Simulation summary

We ran r²SCAN and r²SCAN+rVV10 on Bi3InS6 (R3m) (remark: signs depend on the cell's orientation) and found that its ionic Pockels tensor component r33^ion is -1.25 pm/V, its ionic Pockels tensor component r51^ion is 1.20 pm/V, its ionic Pockels tensor component r22^ion is -1.04 pm/V and its ionic Pockels tensor component r13^ion is 0.20 pm/V.

We ran PET-OMAD-S (machine-learned potential) on ScHfRhZn (P4mm) and found that its lowest q = 0 optical phonon frequency ν_opt (minus sign if imaginary) is 111.8 1/cm.

When La2NiCoO6 (R-3) (at 600 K) is calculated with r²SCAN+U, the lattice thermal conductivity along the a axis within a single 100 nm grain is 1.7 W m⁻¹ K⁻¹, the intragrain lattice thermal conductivity along b for a grain size of 100 nm is 1.7 W m⁻¹ K⁻¹ and the lattice thermal conductivity along the c axis within a single 100 nm grain is 1.9 W m⁻¹ K⁻¹.

When Tl2WBr8 (C2/m) is calculated with r²SCAN+rVV10, the distance to the convex hull is 87 meV per atom, the cohesive energy is 2.87 eV/atom, the D_calc is 5.35 g/cm³ and the formation energy E_f calculated with spin–orbit coupling (SOC) is -0.575 eV/atom.

When CsCl-type LiAg (Pm-3m) is calculated with r2SCAN, the optical absorption per unit volume of a small spherical particle in water between 400 and 700 nm is 15 μm²/μm³ and the optical absorption per unit volume of a small spherical particle in water between 700 and 1350 nm is 1.5 μm²/μm³.

We ran r2SCAN on Ag2HP3O9 (P-1) and found that its volume is 12 Å³/atom.

We ran r2SCAN on SbAsO4 (I4_1md) (on the lattice of RuAsO4) and found that its lowest q = 0 optical phonon frequency ν_opt (minus sign if imaginary) is -191.2 1/cm.

When CaIn (I4/mmm) is calculated with the RPA on formation and cohesion (on r²SCAN's orbitals) (remark: from fcc In), the formation energy in the random phase approximation is -0.447 eV/atom.

When a-Hf0.53Ti0.47O2 is calculated with r²SCAN+rVV10 (remark: a learned potential made the glass), the mean Born effective charge (BEC) on hafnium atoms is 5.27 e, the mean Born effective charge (BEC) on oxygen atoms is -2.55 e and the mean Born effective charge (BEC) on titanium atoms is 4.94 e.

When Rb3Ta2AsS11 (Cc) is measured, the optical gap is 2.21 eV (powder, electronic absorption spectroscopy). We ran B3LYP on Rb3Ta2AsS11 (Cc) and found that its calculated direct band gap is 3.29 eV.

When electron transport in BaSrAg2Se2F2 (P4mm) is calculated with r²SCAN + SOC, the S (300 K, doping 1e+18 cm⁻³) is -349 uV/K, the S (300 K, doping 1e+19 cm⁻³) is -166 uV/K and the S (300 K, doping 1e+20 cm⁻³) is -48 uV/K.

We ran r2SCAN on the (20-1) surface of Ga2Ti7O6 (C2/m) (ending in O over Ti and O) and found that its work function φ is 4.1 eV.

We ran r²SCAN+rVV10 with HSE06 band edges on the tetragonal BaTe3(001)/cubic Cu3NbS4(100) interface and found that its valence band offset ΔE_v (positive if lower in Cu3NbS4) is -0.557 eV and its conduction band offset ΔE_c (positive if lower in Cu3NbS4) is -1.75 eV.

When CsHoZnTe3 (Cmcm) is calculated with r²SCAN+rVV10, the elastic tensor component C11 is 56.8 GPa, the elastic tensor component C12 is 13.7 GPa, the elastic tensor component C13 is 9.0 GPa, the elastic tensor component C22 is 28.8 GPa, the elastic tensor component C23 is 10.9 GPa and the elastic tensor component C33 is 70.5 GPa.

When the (10-4) ReO2F3 surface (P2_1/c) (top layer OF (out of ReO2F2), then ReOF (out of ReO2F2) and F, from the bulk band edges) is calculated with HSE06, the surface ionization potential is 10.4 eV.

When P63/mmc Tb(10-11) on R-3m Ca2PI(0001) is calculated with r²SCAN+rVV10, the shortest distance across the interface is 3.07 Å and the interface dipole potential step ΔV is -0.56 eV.

When UAu2Sn (R-3m) is calculated with LDA (VWN), the N(E) within ~0.4 eV of E_F is 1.881 states/eV per atom and the maximum atom-resolved spin moment is 1.979 Bohr magnetons.

We ran r2SCAN on Na3Er(PO4)2 (C2/m) and found that its energy separation ΔE to the next valence band is 0.09 eV.

When Cs3Sm(PO4)2 (P-3m1) is calculated with r2SCAN, the m_e* is 0.68 m₀.

We ran r2SCAN on Sr2Pd3InGe4 (P-4m2) and found that its bulk modulus is 84 GPa.

We ran r2SCAN on InGeIrO6 (P-31c) (at 300 K) and found that its cubic anharmonicity of the forces at classical thermal amplitudes as a percentage of the harmonic term is 13, its percentage share of four-phonon interactions in the scattering of heat-conducting phonons is 3 and its off-diagonal contribution to lattice thermal conductivity in percent is 2.

We ran r²SCAN + SOC on C26H36Br2N4O6 (P-1) and found that its magnitude of the valence-band spin splitting is 0.00 meV, its linear-in-k valence-band spin-splitting parameter is 0.00 eV Å, its conduction-band spin splitting Δ_c is 0.00 meV and its coefficient α of the linear-in-k spin splitting in the conduction band is 0.00 eV Å.

We ran HSE06 on Cu6Ge2S (P-62m) and found that its calculated band gap is 0.0 eV.

When Tm(NO3)3 (P2_1/c) is calculated with r²SCAN+rVV10 (remark: 4f levels left out), the energy of exfoliation is 15.9 meV/Å², the energy of exfoliation is 17 meV per atom, the monolayer ionization energy is 8.63 eV, the χ (monolayer) is 4.73 eV and the monolayer thickness t (top to bottom atomic plane) is 9.58 Å.